formula & space group & system & method & remark & result \\
\hline
C18H10Ca2CuO14 & P-1 & - & r2SCAN+rVV10 & - & n(O 2p) per atom summed over filled states 4.8; VBM-referenced center of mass of the occupied O 2p partial DOS -3.46 eV \\
SnZnSbP & No. 24 & at 600 K & r2SCAN+rVV10 & - & intragranular κ$_{lat}$ along the a axis (grain size 100 nm) 3.3 W m-1 K-1; intragrain lattice thermal conductivity along b for a grain size of 100 nm 3.6 W m-1 K-1; single-grain lattice thermal conductivity κ$_l$ (c axis, 100 nm grain) 2.5 W m-1 K-1 \\
CoTiGe & No. 194 & - & PET-OMat-S (machine-learned potential) & without LO-TO splitting & maximum zone-center phonon frequency (no LO-TO splitting) 330 cm⁻¹ \\
AlSCl & No. 160 & - & rev-vdW-DF2 & without LO-TO splitting & maximum zone-center phonon frequency (no LO-TO splitting) 565 cm⁻¹ \\
Pd$_2$Ni$_3$W & No. 65 & - & r2SCAN & - & σ$_{abs}$/V for a small spherical nanoparticle in water at λ = 400–700 nm 8.3 μm²/μm³; σ$_{abs}$/V for a small spherical nanoparticle in water at λ = 700–1350 nm 2.6 μm²/μm³ \\
Ru$_5$Sc$_3$Si$_2$ & No. 127 & - & r2SCAN & - & atomic volume 15 Å³/atom \\
β-PbO & Pbcm & -1.6% uniaxial strain along [001] & rev-vdW-DF2 & - & direction-averaged hole mass m$_h$ (harmonic mean) 2.381 m_0; strain energy 1.245 meV/atom; applied uniaxial stress (σ > 0 for tension) -1.258 GPa \\
MgB$_9$N & No. 166 & Si incorporated on the N sublattice & r2SCAN with HSE06 band edges & further charges may be stable & number of unpaired electrons (q = +1) 0.00; number of unpaired electrons (q = 0) 1; number of unpaired electrons (q = -1) 0.00 \\
AgBiTe$_2$ (silver bismuth ditelluride) & No. 166 & - & HSE06 + SOC & - & Seebeck coefficient along a at zero doping and T = 300 K 19 μV/K; Seebeck coefficient along a at zero doping and T = 600 K 31 μV/K; Seebeck coefficient along a at zero doping and T = 900 K 29 μV/K; undoped c-axis Seebeck coefficient at 300 K 5 μV/K; undoped c-axis Seebeck coefficient at 600 K 11 μV/K; undoped c-axis Seebeck coefficient at 900 K 10 μV/K \\
Mn$_2$As$_3$ & No. 167 & - & r2SCAN & - & mean atoms-in-molecules (AIM) basin volume for Mn 10.9 Å3; mean atoms-in-molecules (AIM) basin volume for As 22.1 Å3 \\
In$_4$CdP$_4$S & No. 160 & at 600 K & r2SCAN+rVV10 & - & median phonon mean free path for heat conduction 79 nm; median group velocity of heat-carrying phonons 2.2 km/s; κ-weighted median phonon relaxation time 33 ps \\
C$_{12}$H$_{11}$NO$_3$ & No. 2 & - & r2SCAN+rVV10 shifted to the HSE06 gap & - & refractive index n at 19° from [010] (λ = 589 nm) 1.55; refractive index at 589 nm for light polarized almost perpendicular to the bc plane 1.95; refractive index (589 nm, 30° from c) 2.15 \\
HgCdZn6Se8 & P-42m & - & PET-OMat-S (machine-learned potential) & - & bulk modulus 52 GPa \\
BaLaCuS3 & Cmcm & - & PBEsol & - & direction-averaged hole mass m$_h$ (harmonic mean) 0.692 m_0 \\
HgI$_2$Cl$_8$ & No. 15 & - & r2SCAN+rVV10 & - & atomic volume 30 Å³/atom \\
RhSbO$_4$ & No. 74 & - & r2SCAN shifted to the HSE06 gap & - & absorption threshold for vertical transitions at α = 1 μm⁻¹ 3.76 eV; calculated energy difference ΔE (absorption onset minus band gap) 0.44 eV; absorption threshold for vertical transitions at α = 10 μm⁻¹ 3.88 eV; α$_{dir}$(589 nm) 0.00 per μm; η$_{max}$ of an ideal 0.5 μm thick solar cell (direct transitions only) 0.4 % \\